- Pt5NiZn4 in P4/mmm: PBEsol+DMFT Sommerfeld constant 18.66 mJ/(mol K²)
- Ti in P6/mmm: r2SCAN meta-GGA vib. entropy (50 K) 1.4 J/(mol K), vib. entropy (100 K) 7.5 J/(mol K), vib. entropy (200 K) 19.9 J/(mol K), vib. entropy (298 K) 28.8 J/(mol K), vib. entropy (600 K) 45.6 J/(mol K), vib. entropy (1000 K) 58.2 J/(mol K); vs experiment: Ti (hexagonal, P63/mmc): standard entropy = 30.7 J/(mol K) (298 K)
- La5NS4 in R-3m: r2SCAN meta-GGA E_hull 24 meV per atom, crystal binding energy relative to isolated atoms 5.86 eV per atom, D(EF) 0.45 per eV per atom, unrenormalized Sommerfeld coefficient γ0 10.6 mJ/(mol K²), calculated density 5.80 g/cm³
- ordered FeAl0.75Ga0.25Ge in I4mm: PBEsol+DMFT Sommerfeld constant 5.211 mJ/(mol K²)
- Ni4PdPt3 in P4/mmm: r2SCAN meta-GGA E_hull 74 meV per atom, crystal binding energy relative to isolated atoms 5.00 eV per atom, D(EF) 0.89 per eV per atom, unrenormalized Sommerfeld coefficient γ0 16.88 mJ/(mol K²), calculated density 14.67 g/cm³, formation enthalpy with spin-orbit coupling -0.026 eV per atom
- Sc2NiIr in Fm-3m: r2SCAN meta-GGA E_hull 0.0 meV per atom, crystal binding energy relative to isolated atoms 5.78 eV per atom, D(EF) 0.54 per eV per atom, unrenormalized Sommerfeld coefficient γ0 5.12 mJ/(mol K²), calculated density 8.75 g/cm³, formation enthalpy with spin-orbit coupling -0.816 eV per atom
- NiAuTe in F-43m, cell parameters taken from NiCuTe: PBEsol+DMFT Sommerfeld constant 3.273 mJ/(mol K²)
- Y6N3SeS2 in C2/m: r2SCAN meta-GGA E_hull 31 meV per atom, crystal binding energy relative to isolated atoms 6.00 eV per atom, D(EF) 0.33 per eV per atom, unrenormalized Sommerfeld coefficient γ0 9.2 mJ/(mol K²), calculated density 5.49 g/cm³
- zinc-blende InP in F-43m: DFT (PBEsol) mean coefficient of linear thermal expansion at T = 300 K 4.512 ×10⁻⁶ K⁻¹, macroscopic Grüneisen parameter at 300 K 0.610, molar heat capacity at constant pressure and 300 K 45.34 J/(mol K), entropy (298.15 K) 64.54 J/(mol K); vs experiment: linear thermal expansion coefficient = 4.5 10⁻⁶/K (zincblende, 298 K), Grüneisen parameter = 0.6 (high-temperature value, thermal expansion), heat capacity = 45.2 J/(mol K) (zincblende, 300 K), standard entropy = 59.8 J/(mol K) (298 K)
- HfZrMoTe6 in P3m1: PBEsol+DMFT Sommerfeld constant 8.874 mJ/(mol K²)
- CuIrI6 in C2/m: PBEsol+DMFT Sommerfeld constant 17.856 mJ/(mol K²)
- Sr3Ge2O7 in I4/mmm: r2SCAN meta-GGA vib. entropy (50 K) 11 J/(mol K), vib. entropy (100 K) 55 J/(mol K), vib. entropy (200 K) 160 J/(mol K), vib. entropy (298 K) 247 J/(mol K), vib. entropy (600 K) 432 J/(mol K), vib. entropy (1000 K) 578 J/(mol K)
- gamma-MoC in P-6m2, (0001) biaxial strain, ε = -2%: PBEsol+DMFT Sommerfeld constant 0.982 mJ/(mol K²); vs experiment: unstrained MoC (phase not stated): Sommerfeld coefficient = 4.4 mJ/(mol K²) (nearly stoichiometric, composition closest to 1:1)
- TaNb14W in Cmmm: r2SCAN meta-GGA E_hull 12 meV per atom, crystal binding energy relative to isolated atoms 6.62 eV per atom, D(EF) 1.28 per eV per atom, unrenormalized Sommerfeld coefficient γ0 48.2 mJ/(mol K²), calculated density 9.68 g/cm³, formation enthalpy with spin-orbit coupling 0.000 eV per atom
- CoTe in P4/nmm: PBEsol+DMFT Sommerfeld constant 6.772 mJ/(mol K²)
- Y4CuS3 in Cmmm: r2SCAN meta-GGA E_hull 35 meV per atom, crystal binding energy relative to isolated atoms 5.40 eV per atom, D(EF) 0.63 per eV per atom, unrenormalized Sommerfeld coefficient γ0 11.84 mJ/(mol K²), calculated density 4.93 g/cm³
- AlS in R3m: self-consistent phonons (a learned potential corrected by r²SCAN+rVV10, on DFT's structure as the potential relaxed it when warm) vibrational entropy at 600 K from SCPH with an r2SCAN-corrected machine-learning potential 77.6 J/(mol K), vibrational free energy at 600 K from SCPH with an r2SCAN-corrected potential -78.3 meV per atom, volume at 600 K from SCPH with an r2SCAN-corrected machine-learned potential 22.30 A^3/atom, anharmonicity measure σ at 600 K from SCPH with an r2SCAN+rVV10-corrected potential 0.274
- MgSiF6 in R-3: a learned potential, harmonic, on a structure that the potential relaxed and DFT didn't first phononic band gap edge ratio from a machine-learned interatomic potential (upper/lower, 1 when there is no gap) 1.27, vibrational zero-point energy calculated with a machine learning force field 74.5 meV per atom, vibrational entropy at 298 K from a machine-learning potential 137.6 J/(mol K)
- AgAl5O8 in F-43m: r²SCAN+rVV10, harmonic r2SCAN ratio of the top to the bottom of the first phonon gap (1 if gapless) 1.02, r2SCAN zero-point vibrational energy 83.2 meV per atom, r2SCAN vibrational entropy at 298 K 203 J/(mol K)
- Ni2SnSb in R-3m: PBEsol+DMFT Sommerfeld constant 6.652 mJ/(mol K²)
- Mg14VZn in P-6m2: r2SCAN meta-GGA E_hull 56 meV per atom, crystal binding energy relative to isolated atoms 1.84 eV per atom, D(EF) 0.33 per eV per atom, unrenormalized Sommerfeld coefficient γ0 12.3 mJ/(mol K²), calculated density 2.22 g/cm³
- AgCuSb2Se4 in C2: r²SCAN+rVV10 E_hull 45 meV per atom, crystal binding energy relative to isolated atoms 3.16 eV per atom, D(EF) 0.017 per eV per atom, unrenormalized Sommerfeld coefficient γ0 0.32 mJ/(mol K²), calculated density 6.19 g/cm³, formation enthalpy with spin-orbit coupling -0.188 eV per atom
- CaRh2O4 in Fd-3m: r2SCAN meta-GGA vib. entropy (50 K) 7.0 J/(mol K), vib. entropy (100 K) 26.6 J/(mol K), vib. entropy (200 K) 75.6 J/(mol K), vib. entropy (298 K) 121.8 J/(mol K), vib. entropy (600 K) 226.1 J/(mol K), vib. entropy (1000 K) 310.8 J/(mol K)
- V2Rh3Pt3 in Pm: r2SCAN meta-GGA E_hull 1 meV per atom, crystal binding energy relative to isolated atoms 5.82 eV per atom, D(EF) 0.83 per eV per atom, unrenormalized Sommerfeld coefficient γ0 15.68 mJ/(mol K²), calculated density 14.73 g/cm³, formation enthalpy with spin-orbit coupling -0.478 eV per atom